Calculated properties

We ran DFT (r2SCAN) on orthorhombic TiCrSi (Pnma, #62) and found that its E_hull is 10 meV per atom, its cohesive energy is 4.82 eV atom⁻¹, its total density of states (TDOS) at E_F is 0.52 per eV per atom, its band-structure Sommerfeld coefficient γ_band is 3.69 mJ/(mol K²) and its ρ_calc is 5.01 g cm⁻³.
We ran DFT (r2SCAN) on orthorhombic Ti2VAl (Cmcm, #63) and found that its E_hull is 3 meV per atom, its cohesive energy is 4.69 eV atom⁻¹, its total density of states (TDOS) at E_F is 0.56 per eV per atom, its band-structure Sommerfeld coefficient γ_band is 5.28 mJ/(mol K²) and its ρ_calc is 4.49 g cm⁻³.
When Gd3Sc2S7 (Cm) is calculated with DFT (r2SCAN), the E_hull is 0.0 meV per atom, the cohesive energy is 5.71 eV atom⁻¹, the total density of states (TDOS) at E_F is 0.14 per eV per atom, the band-structure Sommerfeld coefficient γ_band is 4.0 mJ/(mol K²) and the ρ_calc is 5.02 g cm⁻³.
We ran DFT (r2SCAN) on monoclinic Cu8TeS4 (Cm, #8) and found that its E_hull is 75 meV per atom, its cohesive energy is 3.63 eV atom⁻¹, its total density of states (TDOS) at E_F is 0.41 per eV per atom, its band-structure Sommerfeld coefficient γ_band is 12.5 mJ/(mol K²), its ρ_calc is 5.44 g cm⁻³ and its formation energy with SOC is -0.146 eV atom⁻¹.
We ran DFT (r2SCAN) on Pd12SnSb3 (P4/mmm) and found that its E_hull is 55 meV per atom, its cohesive energy is 4.15 eV atom⁻¹, its total density of states (TDOS) at E_F is 0.64 per eV per atom, its band-structure Sommerfeld coefficient γ_band is 24.0 mJ/(mol K²), its ρ_calc is 11.28 g cm⁻³ and its formation energy with SOC is -0.383 eV atom⁻¹.
When Ba2YTi3O8 (P4/mmm) is calculated with r²SCAN+U, the E_hull is 39 meV per atom, the total density of states (TDOS) at E_F is 0.23 per eV per atom, the band-structure Sommerfeld coefficient γ_band is 7.4 mJ/(mol K²) and the ρ_calc is 5.81 g cm⁻³.
When hexagonal Y3Ir2AuZn3 (P-62m, #189) is calculated with DFT (r2SCAN), the E_hull is 8 meV per atom, the cohesive energy is 4.57 eV atom⁻¹, the total density of states (TDOS) at E_F is 0.50 per eV per atom, the band-structure Sommerfeld coefficient γ_band is 10.71 mJ/(mol K²), the ρ_calc is 9.93 g cm⁻³ and the formation energy with SOC is -0.736 eV atom⁻¹.
We ran r²SCAN+rVV10 on tetragonal AuGe2Te4 (P-42m, #111) and found that its E_hull is 116 meV per atom, its cohesive energy is 3.09 eV atom⁻¹, its total density of states (TDOS) at E_F is 0.45 per eV per atom, its band-structure Sommerfeld coefficient γ_band is 7.49 mJ/(mol K²), its ρ_calc is 6.51 g cm⁻³ and its formation energy with SOC is 0.049 eV atom⁻¹.
When monoclinic ScFe2Pd8 (C2/m, #12) is calculated with DFT (r2SCAN), the E_hull is 39 meV per atom, the cohesive energy is 4.57 eV atom⁻¹, the total density of states (TDOS) at E_F is 0.50 per eV per atom, the band-structure Sommerfeld coefficient γ_band is 12.9 mJ/(mol K²) and the ρ_calc is 10.22 g cm⁻³.
Measurements on HgTe (F-43m) find a cohesive energy of 295 kJ/mol, or 1.53 eV per atom (heats of formation), a density of 8.079 g/cm³ (single crystal, 290 K) and a formation enthalpy of -7.6 kcal/mol (298 K). When HgTe (F-43m) is calculated with r²SCAN+rVV10, the E_hull is 0.0 meV per atom, the cohesive energy is 1.78 eV atom⁻¹, the total density of states (TDOS) at E_F is 0.005 per eV per atom, the band-structure Sommerfeld coefficient γ_band is 0.022 mJ/(mol K²), the ρ_calc is 7.84 g cm⁻³ and the formation energy with SOC is -0.179 eV atom⁻¹.
We ran DFT (r2SCAN) on PtAgAu3 (C2/c) and found that its E_hull is 26 meV per atom, its cohesive energy is 3.79 eV atom⁻¹, its total density of states (TDOS) at E_F is 0.28 per eV per atom, its band-structure Sommerfeld coefficient γ_band is 3.35 mJ/(mol K²), its ρ_calc is 17.51 g cm⁻³ and its formation energy with SOC is -0.018 eV atom⁻¹.
When tetragonal La2Ir4InSi3 (P-4m2, #115) is calculated with DFT (r2SCAN), the E_hull is 75 meV per atom, the cohesive energy is 6.22 eV atom⁻¹, the total density of states (TDOS) at E_F is 0.55 per eV per atom, the band-structure Sommerfeld coefficient γ_band is 13.0 mJ/(mol K²), the ρ_calc is 11.16 g cm⁻³ and the formation energy with SOC is -0.934 eV atom⁻¹.
When tetragonal Rh2CuZn3 (P4/mmm, #123) is calculated with DFT (r2SCAN), the E_hull is 35 meV per atom, the cohesive energy is 3.56 eV atom⁻¹, the total density of states (TDOS) at E_F is 0.26 per eV per atom, the band-structure Sommerfeld coefficient γ_band is 3.66 mJ/(mol K²) and the ρ_calc is 9.88 g cm⁻³.
We ran DFT (r2SCAN) on hexagonal CeNiBiH2 (P63/mmc, #194) and found that its E_hull is 11 meV per atom, its cohesive energy is 3.68 eV atom⁻¹, its total density of states (TDOS) at E_F is 0.17 per eV per atom, its band-structure Sommerfeld coefficient γ_band is 2.00 mJ/(mol K²), its ρ_calc is 9.03 g cm⁻³ and its formation energy with SOC is -0.544 eV atom⁻¹.
We ran DFT (r2SCAN) on tetragonal LaCo4 (I4/mmm, #139) and found that its E_hull is 87 meV per atom, its cohesive energy is 4.51 eV atom⁻¹, its total density of states (TDOS) at E_F is 0.67 per eV per atom, its band-structure Sommerfeld coefficient γ_band is 7.90 mJ/(mol K²) and its ρ_calc is 7.79 g cm⁻³.
When ScRhAs (Pnma) is calculated with DFT (r2SCAN), the E_hull is 5 meV per atom, the cohesive energy is 5.32 eV atom⁻¹, the total density of states (TDOS) at E_F is 0.73 per eV per atom, the band-structure Sommerfeld coefficient γ_band is 5.16 mJ/(mol K²) and the ρ_calc is 7.53 g cm⁻³.